Simulation summary

Nb4FeRu5 in C2/m was studied in r2SCAN, where its plasma frequency equals 3.17 eV, its rms Fermi velocity equals 3.52 ×10⁵ m/s, its resistivity times mean free path equals 19.1 ×10⁻¹⁶ Ω m², its lowest plasma frequency equals 2.48 eV, its highest plasma frequency equals 3.58 eV and its resistivity times mean free path along best axis equals 14.7 ×10⁻¹⁶ Ω m². Within r2SCAN, wilkmanite (Ni3Se4) in C2/m is found to have a plasma frequency of 3.32 eV, a rms Fermi velocity of 4.18 ×10⁵ m/s, a resistivity times mean free path of 20.8 ×10⁻¹⁶ Ω m², a lowest plasma frequency of 3.18 eV, a highest plasma frequency of 3.54 eV and a resistivity times mean free path along best axis of 18.8 ×10⁻¹⁶ Ω m². trigonal Ce₂CmO₆ in P3̄m1, No. 164 was studied in r2SCAN, where its plasma frequency equals 1.16 eV, its rms Fermi velocity equals 1.94 ×10⁵ m/s, its resistivity times mean free path equals 76.7 ×10⁻¹⁶ Ω m², its lowest plasma frequency equals 0.13 eV, its highest plasma frequency equals 1.42 eV and its resistivity times mean free path along best axis equals 51.5 ×10⁻¹⁶ Ω m². Y3Se2S2 in C2/m was studied in r2SCAN+rVV10, where its plasma frequency equals 3.17 eV, its rms Fermi velocity equals 5.86 ×10⁵ m/s, its resistivity times mean free path equals 29.4 ×10⁻¹⁶ Ω m², its lowest plasma frequency equals 2.86 eV, its highest plasma frequency equals 3.64 eV and its resistivity times mean free path along best axis equals 22.4 ×10⁻¹⁶ Ω m². hexagonal In₃AuNi₂Y₃ in P6̄2m, No. 189 was studied in r2SCAN, where its plasma frequency equals 3.68 eV, its rms Fermi velocity equals 4.55 ×10⁵ m/s, its resistivity times mean free path equals 18.2 ×10⁻¹⁶ Ω m², its lowest plasma frequency equals 2.68 eV, its highest plasma frequency equals 5.12 eV and its resistivity times mean free path along best axis equals 9.99 ×10⁻¹⁶ Ω m². Sr2IrO4 in I41/acd was studied in r2SCAN, where its plasma frequency equals 2.30 eV, its rms Fermi velocity equals 2.95 ×10⁵ m/s, its resistivity times mean free path equals 30.2 ×10⁻¹⁶ Ω m², its lowest plasma frequency equals 0.20 eV, its highest plasma frequency equals 2.81 eV and its resistivity times mean free path along best axis equals 20.2 ×10⁻¹⁶ Ω m². orthorhombic Ir₂Mo in Cmcm, No. 63 was studied in r2SCAN, where its plasma frequency equals 6.00 eV, its rms Fermi velocity equals 5.52 ×10⁵ m/s, its resistivity times mean free path equals 8.06 ×10⁻¹⁶ Ω m², its lowest plasma frequency equals 4.50 eV, its highest plasma frequency equals 7.26 eV and its resistivity times mean free path along best axis equals 5.70 ×10⁻¹⁶ Ω m². Sc6Ag5Sn in Immm was studied in r2SCAN, where its plasma frequency equals 3.56 eV, its rms Fermi velocity equals 3.75 ×10⁵ m/s, its resistivity times mean free path equals 15.4 ×10⁻¹⁶ Ω m², its lowest plasma frequency equals 2.90 eV, its highest plasma frequency equals 3.95 eV and its resistivity times mean free path along best axis equals 13.0 ×10⁻¹⁶ Ω m². monoclinic Cu₇Rh₃La₂ in P2/m, No. 10 was studied in r2SCAN, where its plasma frequency equals 3.45 eV, its rms Fermi velocity equals 4.41 ×10⁵ m/s, its resistivity times mean free path equals 19.8 ×10⁻¹⁶ Ω m², its lowest plasma frequency equals 2.53 eV, its highest plasma frequency equals 4.47 eV and its resistivity times mean free path along best axis equals 12.6 ×10⁻¹⁶ Ω m². Within r2SCAN, Mg4Pt2Ga3 in C2/m is found to have a plasma frequency of 4.62 eV, a rms Fermi velocity of 7.58 ×10⁵ m/s, a resistivity times mean free path of 18.7 ×10⁻¹⁶ Ω m², a lowest plasma frequency of 3.74 eV, a highest plasma frequency of 5.42 eV and a resistivity times mean free path along best axis of 14.6 ×10⁻¹⁶ Ω m². Within r2SCAN, SrCaPt2 in P-6m2 is found to have a plasma frequency of 3.86 eV, a rms Fermi velocity of 6.41 ×10⁵ m/s, a resistivity times mean free path of 22.8 ×10⁻¹⁶ Ω m², a lowest plasma frequency of 2.63 eV, a highest plasma frequency of 5.55 eV and a resistivity times mean free path along best axis of 11.9 ×10⁻¹⁶ Ω m². rhombohedral Rh₃CaGe₇ in R3̄c, No. 167 was studied in r2SCAN, where its plasma frequency equals 2.71 eV, its rms Fermi velocity equals 4.24 ×10⁵ m/s, its resistivity times mean free path equals 30.9 ×10⁻¹⁶ Ω m², its lowest plasma frequency equals 2.00 eV, its highest plasma frequency equals 3.00 eV and its resistivity times mean free path along best axis equals 25.8 ×10⁻¹⁶ Ω m².